First-principles data

When SrCuGa3 in Cmcm is calculated with DFT-r2SCAN, the L* (CIELAB colour) is 80, the a* is 3, the CIE b* is 7 and the CIELAB chroma is 7. When ZrAuIn in P6_3mc is calculated with DFT-HSE06, the computed VBM–CBM gap is 0.0 eV.